LiMgPt₃Si (No. 160) / DFT-LDA (remark: doubtful: it includes the strain energy of another functional's geometry) / ΔH_f -0.8 eV per atom
SrPdPtSn (R3m) / r²SCAN / shortest Pt–Sn distance 2.69 Å / shortest Pd–Sn distance 2.71 Å / shortest Sr–Pd distance 3.11 Å
LaRh2Zn3 (P6/mmm), +1% uniaxial strain along [1-100] / GGA-PBEsol / lowest zone-center optical phonon frequency (negative if imaginary) 85.68 1/cm
Tl4Sb4TeS7 (R3m), (12-32) surface / r²SCAN+rVV10 / surface formation energy 0.3 J/m2
hexagonal barium metatitanate, (101̄2) surface plane, outermost layer 2 O, subsurface Ba₃O₃ (out of Ba₄O₄), Ti and O, from the bulk band edges / r²SCAN / surface IP 5.0 eV
Ag4Pd4Ge (I4/mmm) / GGA-PBEsol / lowest zone-center optical phonon frequency (negative if imaginary) 89.85 1/cm
HfZr₃N₄ (No. 166) / r²SCAN / absorption cross section per unit volume of a small sphere in water from 400 to 700 nm 71 μm²/μm³ / absorption cross section per unit volume of a small sphere in water from 700 to 1350 nm 0.54 μm²/μm³
NaSc(CO₃)₂ (No. 148) / r²SCAN / ΔH_f -2.2 eV per atom
Li₂PbMnF₆ (No. 146) / r²SCAN+U / density of states effective mass for electrons 0.84 m_0 / electron effective density of states (Nc) at 300 K 1.9e+19 per cm³ / energy offset of the next same-spin conduction band 0.58 eV / effective hole mass 37 m_0 / density-of-states mass m_d* for holes 24 m_0 / hole effective density of states (Nv) at 300 K 2.9e+21 per cm³
PTeCl₉ (No. 46) / HSE / calculated E_g^dir 2.90 eV / calculated E_g^SOC 2.76 eV / calculated lowest direct energy gap with spin–orbit effects 2.76 eV
Ni3Pd (P63/mmc), double counting: fixed, bands: r2scan, kelvin: 600 / r²SCAN+DMFT at 600 K with a fixed double counting / DMFT magnetic-ion character of the band-edge states (lesser of the two edge values, 0 if there is no gap or a broad band defines it) 0.00 %
NaBiS2 (Cm) / r²SCAN / ΔH_f -0.8 eV per atom